Task: estimate the PET-OMAD-S (machine-learned potential) result for cubic Ba₂AsSbS₆ (Fm3̄m).
Answer: volume 24 Å^3/atom

Q: What does DFT (r2SCAN) give for trigonal NaCuCdS₂ (P3m1)?
A: The volume is 20 Å^3/atom.